We ran r2SCAN + spin-orbit coupling on BaCuBi in #194 (remark: The undoped crystal's own electrons and holes change the coefficient by 10 μV/K or more up to 10²⁰ per cm³ at 300 K, up to 10²⁰ at 600 K and up to 10²⁰ at 900 K, and the second set's often at heavier doping and lower temperature too. Those values, of which some even have their sign reversed, hang on the overlap, and on giving electrons and holes the same relaxation time. r2SCAN can close a real gap) and found that its equilibrium electron-hole pair density of the undoped crystal at room temperature is 7.4e+19 cm^-3, its equilibrium electron-hole pair density of the undoped crystal at 600 K is 1e+20 cm^-3 and its equilibrium electron-hole pair density of the undoped crystal at 900 K is 1.4e+20 cm^-3. We ran HSE06 + spin-orbit coupling on Bi2Se2S in #160 and found that its equilibrium electron-hole pair density of the undoped crystal at room temperature is 2.9e+15 cm^-3, its equilibrium electron-hole pair density of the undoped crystal at 600 K is 4.8e+17 cm^-3 and its equilibrium electron-hole pair density of the undoped crystal at 900 K is 4.2e+18 cm^-3. We ran HSE06 + spin-orbit coupling on Ba2InAsS5 in #36 and found that its equilibrium electron-hole pair density of the undoped crystal at 900 K is 1.1e+15 cm^-3. When Zn2SnSiAs4 in I-4 is calculated with r2SCAN + spin-orbit coupling (remark: The undoped crystal's own electrons and holes change the coefficient by 10 μV/K or more up to 10¹⁸ per cm³ at 900 K, and the second set's often at heavier doping and lower temperature too. Those values hang on the gap, and on giving electrons and holes the same relaxation time. r2SCAN usually makes a gap too narrow. HSE06 gives these bands a gap of 1.31 eV), the equilibrium electron-hole pair density of the undoped crystal at 600 K is 1.9e+15 cm^-3 and the equilibrium electron-hole pair density of the undoped crystal at 900 K is 1e+17 cm^-3. When AgAlTeSe in #24 is calculated with r2SCAN + spin-orbit coupling, the equilibrium electron-hole pair density of the undoped crystal at 900 K is 3.8e+15 cm^-3. When Ho3AlC in #221 is calculated with HSE06, the equilibrium electron-hole pair density of the undoped crystal at room temperature is 1e+20 cm^-3, the equilibrium electron-hole pair density of the undoped crystal at 600 K is 1.5e+20 cm^-3 and the equilibrium electron-hole pair density of the undoped crystal at 900 K is 2.3e+20 cm^-3. We ran r2SCAN + spin-orbit coupling on 3R-CaSi2 in R-3m (remark: The undoped crystal's own electrons and holes change the coefficient by 10 μV/K or more up to 10²⁰ per cm³ at 300 K, up to 10²¹ at 600 K and up to 10²¹ at 900 K, and the second set's often at heavier doping and lower temperature too. Those values, of which some even have their sign reversed, hang on the overlap, and on giving electrons and holes the same relaxation time. r2SCAN can close a real gap) and found that its equilibrium electron-hole pair density of the undoped crystal at room temperature is 6.3e+20 cm^-3, its equilibrium electron-hole pair density of the undoped crystal at 600 K is 6.7e+20 cm^-3 and its equilibrium electron-hole pair density of the undoped crystal at 900 K is 7.3e+20 cm^-3. We ran HSE06 + spin-orbit coupling on LiSrSb in #62 and found that its equilibrium electron-hole pair density of the undoped crystal at 600 K is 1.4e+15 cm^-3 and its equilibrium electron-hole pair density of the undoped crystal at 900 K is 8.2e+16 cm^-3. We ran r2SCAN + spin-orbit coupling on tantalum diarsenide in #12 (remark: The undoped crystal's own electrons and holes change the coefficient by 10 μV/K or more up to 10²⁰ per cm³ at 300 K, up to 10²⁰ at 600 K and up to 10²¹ at 900 K, and the second set's often at heavier doping and lower temperature too. Those values, of which some even have their sign reversed, hang on the overlap, and on giving electrons and holes the same relaxation time. r2SCAN can close a real gap. HSE06 gives these bands no gap) and found that its equilibrium electron-hole pair density of the undoped crystal at room temperature is 1.1e+20 cm^-3, its equilibrium electron-hole pair density of the undoped crystal at 600 K is 1.6e+20 cm^-3 and its equilibrium electron-hole pair density of the undoped crystal at 900 K is 2.3e+20 cm^-3. When BaMg5Sb4 in #164 is calculated with HSE06 + spin-orbit coupling, the equilibrium electron-hole pair density of the undoped crystal at 600 K is 6.5e+16 cm^-3 and the equilibrium electron-hole pair density of the undoped crystal at 900 K is 1.1e+18 cm^-3. When NdCuW2O8 in P-1 is calculated with r2SCAN + spin-orbit coupling (remark: The undoped crystal's own electrons and holes change the coefficient by 10 μV/K or more up to 10¹⁸ per cm³ at 900 K, and the second set's often at heavier doping and lower temperature too. Those values hang on the gap, and on giving electrons and holes the same relaxation time. r2SCAN usually makes a gap too narrow. In the DFT code and without spin-orbit coupling, HSE06 gives these bands a gap of 2.52 eV), the equilibrium electron-hole pair density of the undoped crystal at 900 K is 1.1e+17 cm^-3. We ran HSE06 + spin-orbit coupling on Sc3PbB in #221 and found that its equilibrium electron-hole pair density of the undoped crystal at room temperature is 1.6e+20 cm^-3, its equilibrium electron-hole pair density of the undoped crystal at 600 K is 2.7e+20 cm^-3 and its equilibrium electron-hole pair density of the undoped crystal at 900 K is 3.9e+20 cm^-3. When BiScS3 in #161 is calculated with r2SCAN + spin-orbit coupling (remark: The undoped crystal's own electrons and holes change the coefficient by 10 μV/K or more up to 10¹⁸ per cm³ at 900 K, and the second set's often at heavier doping and lower temperature too. Those values hang on the gap, and on giving electrons and holes the same relaxation time. r2SCAN usually makes a gap too narrow. HSE06 gives these bands a gap of 1.61 eV), the equilibrium electron-hole pair density of the undoped crystal at 600 K is 1.5e+15 cm^-3 and the equilibrium electron-hole pair density of the undoped crystal at 900 K is 1.4e+17 cm^-3.